DFT results

1. Tl2CdBr8 (space group C2/m): r2SCAN+rVV10 b-axis hole effective mass 0.71 m_0, m*_h (24° off [101]) 7.8 m_0, m*_h (16° off [10−1]) 8.7 m_0